Ru6Al5Sn intermetallic [Cmmm] was studied in r²SCAN, where its volume of the unit cell (24 atoms) equals 331.6 Å³. rock-salt indium nitride [Fm-3m] was studied in PBEsol, where its cell volume equals 99.93 Å³ and its number of formula units Z equals 4. AgInCuSn intermetallic [Pm] was studied in PET-MAD-S 1.6 (machine-learned potential), where its cell volume V (8 atoms) equals 161.5 Å³ and its volume per atom equals 20.19 Å³. BaAu intermetallic [Pnma] was studied in r²SCAN, where its unit cell volume (8 atoms) equals 267.9 Å³. lanthanum manganese iron oxide (La3Mn2Fe3O12) [R3] was studied in r²SCAN, where its conventional cell volume (hexagonal axes) equals 690.6 Å³ and its number of formula units Z equals 3. Within PET-OMat-S (machine-learned potential), BaVS3 (barium vanadium sulfide) [Pm-3m] is found to have a unit-cell volume (Z = 1) of 107.4 Å³. Within PBE, vanadium niobium carbide (V2NbC3) [P-3m1] is found to have a unit cell volume of 58.63 Å³ and a number of formula units Z of 1. LaTh2Ir3Cd3 intermetallic [Amm2] was studied in PET-OMat-S (machine-learned potential), where its unit cell volume (18 atoms) equals 413.7 Å³ and its volume per atom equals 22.98 Å³. SnCl2F2 (tin dichloride difluoride) [I4/mmm] was studied in r²SCAN+rVV10, where its unit cell volume equals 236.2 Å³ and its number of atoms in the cell equals 10. Within PET-OMAD-S (machine-learned potential), bcc lithium is found to have a unit cell volume (2 atoms) of 40.47 Å³. Within PET-MAD-S 1.6 (machine-learned potential), lead tin telluride (PbSn4Te5) [R-3m] is found to have a unit cell volume (hexagonal axes) of 993.4 Å³, a number of formula units Z of 3 and a volume per atom of 33.11 Å³. lanthanum nickel iridium phosphide (La3NiIr2P3) [I41md] was studied in revTPSS, where its cell volume V equals 709.2 Å³ and its number of formula units Z equals 4. Within r²SCAN, Ba2Pd3Zn14 intermetallic [R3m] is found to have a volume of the conventional unit cell (hexagonal axes, Z = 3) of 977.5 Å³ and a volume per atom of 17.15 Å³. AlInS6Si2 [Cm] was studied in PET-MAD-S 1.6+D3(BJ) (machine-learned potential), where its unit cell volume equals 414.0 Å³, its number of formula units Z equals 2 and its volume per atom equals 20.70 Å³. wurtzite boron phosphide was studied in optB86b-vdW, where its volume of the unit cell equals 46.87 Å³ and its number of atoms in the cell equals 4. GeMoSi2Ti4 [Cmcm] was studied in PBEsol, where its volume of the conventional unit cell (32 atoms) equals 468.7 Å³.